Simulation summary

crystal	symmetry	system	method	result	observed
InGa3As4	I-42m	-	r2SCAN meta-GGA	density 5.38 g/cm³; energy relative to competing phases 12 meV per atom; atomization energy per atom 3.23 eV/atom	-
hexagonal BaCuP	P6_3/mmc	-	r2SCAN meta-GGA	density 5.50 g/cm³; energy relative to competing phases -59 meV per atom; atomization energy per atom 3.99 eV/atom; DOS(EF) 0.11 per eV per atom	-
monoclinic Cs2Pb2O5	C2/m	-	r2SCAN meta-GGA	density 6.40 g/cm³; energy relative to competing phases 96 meV per atom; atomization energy per atom 3.50 eV/atom	-
monoclinic LiGaCl4	P2_1/c	-	r²SCAN+rVV10	density 2.60 g/cm³; energy relative to competing phases -44 meV per atom; atomization energy per atom 3.31 eV/atom	-
PtCu	Pm-3m	-	r2SCAN meta-GGA	density 16.05 g/cm³; energy relative to competing phases 60 meV per atom; atomization energy per atom 4.91 eV/atom; DOS(EF) 1.16 per eV per atom	PtCu (rhombohedral mineral, R-3m): density = 15.63 g/cm³ (calculated from X-ray cell)
Zr2Ti2MoCu	P4/mmm	-	r2SCAN meta-GGA	density 6.83 g/cm³; energy relative to competing phases 55 meV per atom; atomization energy per atom 5.10 eV/atom; DOS(EF) 1.28 per eV per atom	-
tetragonal Ba6In4Pb	P4/mmm	-	r2SCAN meta-GGA	density 5.33 g/cm³; energy relative to competing phases 83 meV per atom; atomization energy per atom 2.78 eV/atom; DOS(EF) 0.70 per eV per atom	-
Cs2FeBr6	Fm-3m	-	r²SCAN+U	density 4.33 g/cm³; energy relative to competing phases 69 meV per atom; DOS(EF) 0.86 per eV per atom	-
tetragonal Cu2MoO4	I4_1/amd	-	DFT (PBE)	density 4.29 g/cm³; energy relative to competing phases 11 meV per atom; atomization energy per atom 4.97 eV/atom	-
Li3VO4	I-42m	-	DFT (PBE)	density 2.59 g/cm³; energy relative to competing phases 15 meV per atom; atomization energy per atom 5.21 eV/atom	-
hexagonal Sc2WOs3	P6_3/mmc	-	r2SCAN meta-GGA	density 13.78 g/cm³; energy relative to competing phases -4 meV per atom; atomization energy per atom 7.11 eV/atom; DOS(EF) 0.86 per eV per atom	-
Li2GeC3Br4	P-3m1	-	r²SCAN+rVV10	density 3.36 g/cm³; energy relative to competing phases 40 meV per atom; atomization energy per atom 4.46 eV/atom; DOS(EF) 0.01 per eV per atom	-
monoclinic Mg2AlSi2N5	Cc	without spin polarization	r2SCAN meta-GGA	density 3.18 g/cm³; atomization energy per atom 5.43 eV/atom	-
LiPF6	P-31c	-	r2SCAN meta-GGA	density 3.10 g/cm³; energy relative to competing phases 10 meV per atom; atomization energy per atom 4.23 eV/atom	LiPF6 (R-3): density = 2.84 g/cm³
hexagonal NaSnP	P6_3mc	-	r²SCAN+rVV10	density 3.70 g/cm³; energy relative to competing phases 35 meV per atom; atomization energy per atom 3.07 eV/atom	-
hexagonal La2NS	P6_3/mmc	-	r²SCAN+rVV10	density 6.16 g/cm³; atomization energy per atom 6.06 eV/atom; DOS(EF) 0.45 per eV per atom	-
BeSc(OH)5	Cc	-	r²SCAN+rVV10	density 2.36 g/cm³; energy relative to competing phases 39 meV per atom; atomization energy per atom 4.80 eV/atom	-
Ni3ZnGa2	P-3m1	-	r2SCAN meta-GGA	density 8.93 g/cm³; energy relative to competing phases 10 meV per atom; atomization energy per atom 3.87 eV/atom; DOS(EF) 0.47 per eV per atom	-
tetragonal BaICl	P4/nmm	-	r2SCAN meta-GGA	density 4.60 g/cm³; energy relative to competing phases -35 meV per atom; atomization energy per atom 4.09 eV/atom	BaICl (Pnma): density = 4.6 g/cm³ (Eu-doped)
MgWP2	R-3m	-	r²SCAN+rVV10	density 6.96 g/cm³; energy relative to competing phases 53 meV per atom; atomization energy per atom 4.86 eV/atom	-
Ruddlesden–Popper NaPrTiO4	-	-	r2SCAN meta-GGA	density 5.03 g/cm³; energy relative to competing phases -6 meV per atom	-
MgScS2	P-3m1	-	r2SCAN meta-GGA	density 3.10 g/cm³; energy relative to competing phases 89 meV per atom; atomization energy per atom 4.72 eV/atom; DOS(EF) 0.45 per eV per atom	-
BaPoI	P4/nmm	-	r²SCAN+rVV10	density 6.55 g/cm³; energy relative to competing phases -9 meV per atom; atomization energy per atom 3.72 eV/atom; DOS(EF) 0.16 per eV per atom	-
rhombohedral TiTaC2	R-3m	-	r²SCAN+rVV10	density 9.91 g/cm³; atomization energy per atom 8.10 eV/atom; DOS(EF) 0.28 per eV per atom	-
PbGeTeS	Pmn21	-	DFT (PBE)	density 6.55 g/cm³; energy relative to competing phases 33 meV per atom; atomization energy per atom 3.34 eV/atom	-
orthorhombic CuMg(OH)2F2	Fdd2	-	r²SCAN+rVV10	density 3.87 g/cm³; atomization energy per atom 4.27 eV/atom	-
tetragonal Ag2BeF4	P-42m	-	r2SCAN meta-GGA	density 4.24 g/cm³	-
Chevrel phase InMo6Se8	-	-	r2SCAN meta-GGA	density 6.74 g/cm³; atomization energy per atom 4.34 eV/atom; DOS(EF) 0.628 per eV per atom	-
vacancy-ordered double perovskite Tl2ZrCl6	Fm-3m	-	r2SCAN meta-GGA	density 4.64 g/cm³; energy relative to competing phases -81 meV per atom; atomization energy per atom 3.73 eV/atom	density = 4.65 g/cm³
monoclinic CsNb2HO5	P2	-	r2SCAN meta-GGA	density 5.04 g/cm³; energy relative to competing phases 127 meV per atom; atomization energy per atom 5.69 eV/atom	-
orthorhombic LiCaFe4P4	Cmmm	-	r2SCAN meta-GGA	density 4.76 g/cm³; energy relative to competing phases 53 meV per atom; atomization energy per atom 4.18 eV/atom; DOS(EF) 0.39 per eV per atom	-
orthorhombic Rb3NaSe2	Ibam	-	r²SCAN+rVV10	density 3.39 g/cm³; energy relative to competing phases 41 meV per atom; atomization energy per atom 2.75 eV/atom	-